We ran r2SCAN on YVCu$_{2}$Te$_{4}$ [P2/m] (remark: another spin order may be lower) and found that its magnetic moment is 2.23 μB per formula unit. We ran r2SCAN on Ba$_{3}$Pd$_{2}$ScO$_{9}$ [P$\bar{3}$m1] and found that its magnetic moment is 1.00 μB per formula unit. When hexagonal yttrium manganite [P6$_{3}$cm] is calculated with r2SCAN+D3, the magnetic moment is 1.33 μB per formula unit. When Na2Mn3O7 [P-1] is calculated with r2SCAN+U (remark: the magnetic order is undecided), the magnetic moment is 9.0 μB per formula unit. When lead chloride iodide [F$\bar{4}$3m] is calculated with r2SCAN+rVV10, the magnetic moment is 0.00 μB per formula unit. When Pd$_{5}$AlTe$_{2}$ [I4/mmm] is calculated with r2SCAN, the magnetic moment is 0.00 μB per formula unit. We ran r2SCAN on strontium stannate [R$\bar{3}$c] and found that its magnetic moment is 0.00 μB per formula unit. We ran r2SCAN on YbAg$_{3}$P$_{2}$S$_{8}$ [C2/c] and found that its magnetic moment is 0.00 μB per formula unit. When NdZrSb [I4/mmm] is calculated with r2SCAN (remark: 4f moments left out; the magnetic order is undecided), the magnetic moment is 0.41 μB per formula unit. We ran PBE on B2CoNi [P4/mmm] (remark: another spin order may be lower) and found that its magnetic moment is 0.70 μB per formula unit. We ran PBEsol on Fe2CoGe [F-43m] and found that its magnetic moment is 4.99 μB per formula unit. We ran r2SCAN on SrPbAlTaO6 [F-43m] and found that its magnetic moment is 0.00 μB per formula unit. We ran LDA on MnRh$_{6}$Al$_{5}$ [Cmmm] and found that its magnetic moment is 4.43 μB per formula unit. When Fe$_{4}$Ni$_{5}$Ge$_{3}$ [P4/mmm] is calculated with r2SCAN, the magnetic moment is 11.21 μB per formula unit. When lithium hexafluoroarsenate [R$\bar{3}$] is calculated with r2SCAN+rVV10, the magnetic moment is 0.00 μB per formula unit. We ran r2SCAN on K$_{4}$Hf$_{3}$Ti$_{9}$N$_{16}$ [P4mm] and found that its magnetic moment is 0.00 μB per formula unit. When manganese metagermanate perovskite is calculated with r2SCAN+U, the magnetic moment is 0.00 μB per formula unit. When FeCo$_{2}$Sn$_{4}$ [I4/mmm] is calculated with PBEsol (remark: another spin order may be lower), the magnetic moment is 1.89 μB per formula unit. When K$_{2}$BiPaO$_{6}$ [Pm$\bar{3}$m] is calculated with r2SCAN, the magnetic moment is 0.00 μB per formula unit. When Cs$_{2}$PtTe$_{2}$ [Immm] is calculated with r2SCAN+rVV10, the magnetic moment is 0.00 μB per formula unit. We ran r2SCAN on α-manganese arsenide and found that its magnetic moment is 3.7 μB per formula unit. When Sr3Ir2O7 [P2/c] is calculated with r2SCAN+rVV10, the magnetic moment is 0.00 μB per formula unit. We ran r2SCAN0 on BaZn$_{7}$Pd$_{8}$F$_{48}$ [P$\bar{1}$] and found that its magnetic moment is 0.00 μB per formula unit. We ran PBEsol on SrCuF4 [I4/mcm] (remark: other calculations of this phase find no net moment) and found that its magnetic moment is 1.00 μB per formula unit. We ran r2SCAN on Bi$_{3}$PtGe$_{2}$O$_{11}$ [Pnnn] and found that its magnetic moment is 0.00 μB per formula unit. We ran r2SCAN on Sn$_{2}$CuO$_{2}$Cl$_{2}$ [C2/m] (remark: another spin order may be lower) and found that its magnetic moment is 1.00 μB per formula unit. We ran r2SCAN on NiGa$_{2}$ [Fm$\bar{3}$m] and found that its magnetic moment is 0.00 μB per formula unit. We ran r2SCAN+U on SrCaMnWO$_{6}$ [F$\bar{4}$3m] and found that its magnetic moment is 0.00 μB per formula unit. We ran r2SCAN on Ra4CuAsS3 [P63/mmc] and found that its magnetic moment is 0.00 μB per formula unit. When Ti7V2Sn2C6N2 [P-3m1] is calculated with r2SCAN (remark: the magnetic order is undecided), the magnetic moment is 1.54 μB per formula unit. When Ba6IrO8 [Fm-3m] is calculated with r2SCAN, the magnetic moment is 0.00 μB per formula unit. When MgGa$_{2}$PbAs$_{4}$ [I$\bar{4}$2m] is calculated with r2SCAN+rVV10, the magnetic moment is 0.00 μB per formula unit.